Task: estimate the r²SCAN+rVV10 with HSE06 band edges result for monoclinic Sr2B2O5(101) on an orthorhombic ScAlO3(001) substrate.
Answer: valence offset (film less substrate) -0.60 eV and conduction offset (film less substrate) -0.97 eV

Q: What does r²SCAN give for BeTe [F-43m] (-0.75% uniaxial strain along [001])?
A: The calculated smallest direct gap is 3.982 eV.
Experiment gives unstrained BeTe (zinc blende, F-43m) a smallest direct gap of 4.1 eV (300 K, optical reflection).

Task: estimate the r²SCAN result for Li3AgCl4 [R3m] (biaxially strained by -1% in the (0001) plane).
Answer: strain normal to the (0001) plane 0.826 %

Task: estimate the GGA-PBEsol result for NiCu2 [I4/mmm] (constrained to the NiAu2 lattice) (remark: without LO-TO splitting).
Answer: top optical phonon 142 cm-1

Q: What does r²SCAN+rVV10 give for CaPu2Br6 [C2/m]?
A: The field gradient Vzz (Ca) is 1.26 ×10²¹ V/m², the field gradient's asymmetry (Ca) is 0.66, the quadrupole coupling size (Ca) is 1.24 MHz and the highest NQR line (Ca) is 0.254 MHz.

Task: estimate the r²SCAN result for Mg2In [P-62m].
Answer: highest phonon frequency 246 cm-1, mean phonon frequency 147 cm-1, Debye temperature of the mean phonon frequency 282 K, widest phonon gap 8 cm-1, zero point energy 27.3 meV/atom and isochoric specific heat at 298 K 0.436 J/(g K)

Task: estimate the GGA-PBEsol result for Zr4Ta4HgAu3 [I4mm].
Answer: calculated band gap 0.00 eV

Task: estimate the r²SCAN result for MgZrCuZn [F-43m].
Answer: mean interband ε2 from 800 to 2500 nm 20

Task: estimate the r²SCAN+rVV10 result for CrPoI [C2/m].
Answer: bulk modulus 25 GPa

Task: estimate the r²SCAN result for sulvanite-type copper tantalum selenide.
Answer: nearest neighbours (Ta–Se) 2.44 Å and nearest neighbours (Cu–Se) 2.45 Å

Q: What does r²SCAN give for Y3RhIr2Zn2Sn [Amm2]?
A: The field gradient Vzz (Rh) is 3.78 ×10²¹ V/m², the field gradient Vzz (Zn) is -1.66 ×10²¹ V/m², the field gradient's asymmetry (Zn) is 0.63, the quadrupole coupling size (Zn) is 4.89 MHz and the highest NQR line (Zn) is 1.38 MHz.

Task: estimate the MACE-MPA-0 (machine-learned potential) result for Ta2W6NbCr [Amm2].
Answer: energy of formation -0.02 eV/atom

Task: estimate the r²SCAN + SOC result for SnS2 [R-3m].
Answer: valence spin splitting 0.00 meV, valence spin splitting coefficient α 0.00 eV Å, conduction spin splitting 0.00 meV and conduction spin splitting coefficient α 0.00 eV Å

Q: What does r²SCAN+rVV10 give for Pd2TiTe6 [C2/m]?
A: The field gradient Vzz (Pd) is -1.92 ×10²¹ V/m², the field gradient's asymmetry (Pd) is 0.30, the quadrupole coupling size (Pd) is 30.7 MHz, the highest NQR line (Pd) is 9.04 MHz, the field gradient Vzz (Ti) is -1.57 ×10²¹ V/m² and the field gradient's asymmetry (Ti) is 0.58.

Task: estimate the r²SCAN result for a random alloy of Mo3SeTe3 [R-3].
Answer: mixing energy 9.0 meV/atom, interaction parameter 0.084 eV per shared site, density 7.00 g/cm³ and volume above Vegard's law 0.4 %

Q: What does PBEsol+D3(BJ) give for In2AlGaS2Se2 [Pm] (remark: doubtful: it includes the strain energy of another functional's geometry)?
A: The energy of mixing from InGaSSe and InAlSSe in the Pm structure is 5.386 meV/atom.